{"compound": "ordered Hf₀.₅Zr₀.₅O₂", "space_group": "P-1, no. 2", "system": "aluminum at the zirconium position", "method": "r2SCAN with HSE06 band edges", "number of unpaired electrons in the +1 charge state": 0.00, "number of unpaired electrons in the 0 charge state": 1, "number of unpaired electrons in the -1 charge state": 0.00}
{"compound": "chalcopyrite zinc silicon diarsenide", "system": "antisite silicon on the zinc sublattice", "method": "r2SCAN with HSE06 band edges", "number of unpaired electrons in the +2 charge state": 0.00, "number of unpaired electrons in the +1 charge state": 1, "number of unpaired electrons in the 0 charge state": 0.00}
{"compound": "In₂Sr₂O₅", "space_group": "C2/m, no. 12", "system": "strontium vacancy defect", "method": "r2SCAN with HSE06 band edges", "remark": "further charges may be stable", "number of unpaired electrons in the +2 charge state": 0.00, "number of unpaired electrons in the 0 charge state": 0.00, "number of unpaired electrons in the -1 charge state": 1, "number of unpaired electrons in the -2 charge state": 0.00}
{"compound": "stannite Cu2ZnGeS4", "space_group": "I-42m", "system": "Zn on Ge's site", "method": "r2SCAN with HSE06 band edges", "remark": "further charges may be stable", "number of unpaired electrons in the -1 charge state": 1, "number of unpaired electrons in the -2 charge state": 0.00}